DFT results

[MACE-MPA-0 (machine-learned potential)] Zr4CO3 in #10 (remark: doubtful: it relaxed to a cell whose proportions differ from the given one's by over 8%): unit-cell volume (Z = 1) = 102.0 Å³
[optB88-vdW] In2GaSb3 in #44: unit-cell volume (Z = 2) = 416.8 Å³
[SOGGA] NbV2RuN4 in P3m1: unit-cell volume = 73.73 Å³, number of formula units Z = 1
[optB88-vdW] TaNb2W3 in P4/mmm: unit-cell volume (6 atoms) = 102.0 Å³
[r2SCAN+rVV10] Ba3CdGa in #63: unit-cell volume (20 atoms) = 807.4 Å³
[r²SCAN] Sr3ScTa2O9 in #164: unit-cell volume (15 atoms) = 198.2 Å³
[r2SCAN+rVV10] Ta2Ni2GeSi in #26: unit-cell volume = 162.1 Å³, number of formula units Z = 2, volume per atom = 13.51 Å³
[HSE06] Mg6ZnSi in #200: unit-cell volume = 160.0 Å³, number of formula units Z = 1, volume per atom = 20.00 Å³